According to r²SCAN+rVV10, CsRuH2Cl8 (C2/m, #12) has an energy above hull of 17 meV/atom, a cohesive energy of 2.87 eV/atom and a density of 2.79 g/cm³.
At the PBEsol0 level, ScGa2Cu3O6 (C2/m) shows a theoretical band gap of 3.56 eV.
According to r2SCAN, MgHfO3 (R3c) has a mean static permittivity of 15.8, a mean polar phonon of 81 meV and a mean phonon of 46 meV.
According to optB88-vdW, Au2ZnGa3 (Pn-3m) (remark: doubtful) has a density of states within about 0.4 eV of the Fermi level of 0.362 states/eV per atom.
According to r2SCAN, AgMnIO6 (P312, #149) has a theoretical least direct gap of 0.96 eV and a theoretical band gap with spin-orbit coupling of 0.80 eV.
According to r2SCAN, ZnNb6Te8 (P-3) has a colour CIELAB (L*) of 72, a colour CIELAB (a*) of 4, a colour CIELAB (b*) of 2 and a colour CIELAB (C*) of 4.
At the WC level, ZrTa3Ga2 (Fmm2, #42) shows a density of states within about 0.2 eV of the Fermi level of 0.503 states/eV per atom.
According to HSE06, a nitrogen atom occupying an oxygen lattice site in Ca3In2Si3O12 garnet has a transition level above valence band (+2/+1) of 1.28 eV, a transition level below conduction band (+2/+1) of 4.38 eV, a transition level above valence band (+1/0) of 2.14 eV, a transition level below conduction band (+1/0) of 3.53 eV, a transition level above valence band (0/-1) of 2.91 eV and a transition level below conduction band (0/-1) of 2.75 eV.